First-principles data

## Ga5AlAs6 (P3m1)
PET-OMAD-S (machine-learned potential) results
conventional cell volume (12 atoms): 273.1 Å³

## CaPoO3 (No. 33)
DFT-r2SCAN results
unit cell volume (Z = 4): 303.4 Å³

## Sr2UF8 (No. 139)
r2SCAN+rVV10 results
volume of the conventional unit cell (Z = 2): 374.4 Å³
volume per atom: 17.02 Å³

## hexagonal Gd2O3 (No. 164)
DFT-r2SCAN results
volume of the conventional unit cell: 70.99 Å³
number of atoms in the cell: 5

## CuSbF2Br2 (No. 31)
SevenNet-l3i5+D3(BJ) (machine-learned potential) results
volume of the unit cell: 236.3 Å³
number of atoms in the cell: 12
volume per atom: 19.69 Å³

## Cd2Ga2O5 (No. 160)
DFT-r2SCAN results
volume of the conventional unit cell (hexagonal axes, 27 atoms): 341.6 Å³

## MgZn2 (C2/c)
DFT-r2SCAN results
unit cell volume: 195.1 Å³
number of formula units Z: 4

## BaZrO3 (I4/mcm)
vdW-DF3-opt1 results
volume of the unit cell (Z = 4): 294.9 Å³

## IrPt2Te6 (No. 12)
PET-OMAD-S (machine-learned potential) results
cell volume V: 438.2 Å³
number of formula units Z: 2
volume per atom: 24.35 Å³

## Mg7Pb (No. 187)
WC results
cell volume V: 185.1 Å³
number of atoms in the cell: 8

## SrCoNi3O8 (R-3m)
DFT-HSE06 results
unit cell volume (hexagonal axes): 477.5 Å³
number of formula units Z: 3

## ZrTiN2 (P4/mmm)
DFT (LDA) results
volume of the conventional unit cell: 42.24 Å³
number of atoms in the cell: 4

## Ba3RuMn2O9 (No. 160)
DFT-PBEsol results
unit-cell volume (hexagonal axes): 580.0 Å³
number of atoms in the cell: 45

## SrMo6Se6 (No. 174)
r2SCAN+rVV10 results
cell volume V: 291.2 Å³
number of atoms in the cell: 13

## LaAuZnGa2 (No. 119)
HSEsol results
cell volume (10 atoms): 197.0 Å³
volume per atom: 19.70 Å³

## CaInSnH (No. 156)
DFT (LDA) results
unit cell volume: 85.02 Å³
number of formula units Z: 1

## tetragonal CHN (I4mm)
vdW-DF-C09 results
volume of the conventional unit cell (Z = 2): 70.92 Å³

## Ga2STe2 (No. 44)
DFT-r2SCAN results
unit cell volume: 291.8 Å³
number of atoms in the cell: 10

## Ir4GeSi (P4mm)
DFT-r2SCAN results
volume of the unit cell (6 atoms): 88.34 Å³

## Y2ZrIr3 (No. 164)
DFT (LDA) results
cell volume (Z = 1): 110.5 Å³
volume per atom: 18.42 Å³

## orthorhombic Sb2O3 (No. 56)
DFT-PBEsol results
unit cell volume: 329.1 Å³
number of formula units Z: 4
volume per atom: 16.46 Å³

## Ga2SnI8 (C2/m)
r2SCAN+rVV10 results
unit cell volume (22 atoms): 957.7 Å³

## CdZnTe2 (P-4m2)
TM results
unit cell volume: 123.6 Å³
number of atoms in the cell: 4

## TiWTe4 (No. 11)
r2SCAN+rVV10 results
conventional cell volume: 327.5 Å³
number of formula units Z: 2

## HfO2 (C2/m)
LDA+U results
unit cell volume (Z = 6): 250.2 Å³

## RbKCd2F6 (No. 225)
MACE-MPA-0+D3(BJ) (machine-learned potential) results
unit cell volume (40 atoms): 712.4 Å³
volume per atom: 17.81 Å³

## Ti2HfCN2 (No. 156)
DFT-PBEsol results
conventional cell volume (6 atoms): 61.58 Å³
volume per atom: 10.26 Å³

## Y4Ga2Al (No. 166)
BEEF-vdW results
unit cell volume (hexagonal axes): 535.3 Å³
number of atoms in the cell: 21

## TiBr2 (P-3m1)
DFT-r2SCAN results
volume of the unit cell: 83.01 Å³
number of formula units Z: 1
volume per atom: 27.67 Å³

## B2PSb (No. 160)
DFT-r2SCAN results
volume of the conventional unit cell (hexagonal axes): 178.0 Å³
number of atoms in the cell: 12

## AuNi2Zn (No. 119)
r2SCAN+rVV10 results
unit cell volume: 101.1 Å³
number of atoms in the cell: 8

## Cs2PtClF5 (I4mm)
PET-MAD-S 1.6 (machine-learned potential) results
unit-cell volume (18 atoms): 395.2 Å³